Simulation summary

Compound	Space group	Theory	Remark	Result
C$_{10}$H$_{12}$As$_{2}$O$_{8}$S$_{2}$	No. 2	rVV10	-	unit cell volume 361.0 Å³; number of formula units Z 1
MnCrS$_{2}$	No. 51	DFT (r2SCAN)	-	cell volume V 134.4 Å³; number of atoms in the cell 8
fluorite-type PtSn$_{2}$	No. 225	HSE03	-	cell volume V 271.6 Å³; number of formula units Z 4
Re$_{2}$Ir$_{3}$Zn	No. 123	DFT (LDA)	-	cell volume (Z = 1) 82.69 Å³
NbW3	P4/mmm	WC	-	unit cell volume (4 atoms) 64.83 Å³; volume per atom 16.21 Å³
FeOsRhGe	No. 216	hybrid DFT (HSE06)	-	volume of the conventional unit cell 215.9 Å³; number of atoms in the cell 16
Ag$_{9}$Cu$_{8}$Ga$_{21}$O$_{36}$	No. 164	DFT (r2SCAN)	-	cell volume V 857.7 Å³; number of formula units Z 1
Na$_{2}$ZnS$_{2}$	No. 72	r2SCAN+rVV10	-	volume of the unit cell 409.8 Å³; number of atoms in the cell 20
Cs$_{2}$ThCl$_{4}$Br$_{2}$	No. 12	SCAN+rVV10	-	volume of the unit cell 619.0 Å³; number of atoms in the cell 18
Zn2Sn2GeO8	C2/m	MACE-MPA-0+D3(BJ) (machine-learned potential)	-	cell volume V 321.4 Å³; number of atoms in the cell 26
CsCuF$_{3}$	No. 127	DFT (PBEsol)	doubtful	cell volume V 162.6 Å³; number of formula units Z 2; volume per atom 16.26 Å³
Mg3HgS4	P-4m2	DFT (r2SCAN)	-	volume of the conventional unit cell (8 atoms) 187.8 Å³; volume per atom 23.47 Å³
Zr$_{4}$VCrN$_{6}$	No. 12	MACE-MPA-0 (machine-learned potential)	-	cell volume (Z = 2) 271.2 Å³
KCdWTe$_{2}$Cl$_{3}$	No. 143	r2SCAN+rVV10	-	unit cell volume 880.0 Å³; number of atoms in the cell 32
CuPt	No. 51	DFT (PBEsol)	-	cell volume V 53.01 Å³; number of formula units Z 2
Ni$_{2}$TlS$_{2}$	No. 139	DFT (r2SCAN)	-	cell volume (10 atoms) 182.3 Å³